When A15 trichromium silicide is calculated with r2SCAN+D3, the calculated electronic band gap is 0.00 eV. In experiments on Cr3Si (Pm-3n), the band gap is 0 eV (A15, metallic, no gap).

We ran r2SCAN meta-GGA on Nb4InSnC2 (P-6m2) and found that its 4d-projected electron count per Nb site in the occupied bands is 4.1, its centre of gravity of the occupied Nb 4d states with respect to the Fermi energy is -3.18 eV, its 5s-projected electron count per In site in the occupied bands is 1.1, its centre of gravity of the occupied In 5s states with respect to the Fermi energy is -5.92 eV, its 5p-projected electron count per In site in the occupied bands is 2.1 and its centre of gravity of the occupied In 5p states with respect to the Fermi energy is -3.16 eV.

We ran r2SCAN+rVV10 with the gap of HSE06, with independent particles on Cd$_{2}$GeS$_{4}$ (I-42m, #121) and found that its n$_{max}$ at 1550 nm is 2.32.

When TlRbO$_{2}$ (R-3m, #166) is calculated with r2SCAN meta-GGA, the VB1–VB2 splitting is 0.00 eV.

We ran r2SCAN meta-GGA on Hg$_{2}$AcF$_{8}$ (I422, #97) and found that its NN Hg–F separation is 2.14 Å and its NN Ac–F separation is 2.51 Å.

When Sr3EuRhO6 (R-3c) is calculated with HSE06 hybrid DFT, the calculated electronic band gap is 2.37 eV.

When VRuB3 (Cmcm) is calculated with r2SCAN meta-GGA, the modulus of rigidity (G) is 174 GPa, the modulus of elasticity in tension is 438 GPa, the Poisson ratio (ν) is 0.26, the density ρ is 7.13 g/cc, the K is 306 GPa and the universal anisotropy index A^U is 0.25.

We ran r2SCAN meta-GGA on Zn$_{6}$PtMg$_{2}$ (C2/m, #12) and found that its ε$_{2}$ at 0.5 eV excluding the intraband (Drude) term is 94, its ε$_{2}$ at 0.75 eV excluding the intraband (Drude) term is 68, its ε$_{2}$ at 1 eV excluding the intraband (Drude) term is 54, its ε$_{2}$ at 1.25 eV excluding the intraband (Drude) term is 39, its ε$_{2}$ at 1.5 eV excluding the intraband (Drude) term is 30 and its ε$_{2}$ at 2 eV excluding the intraband (Drude) term is 23.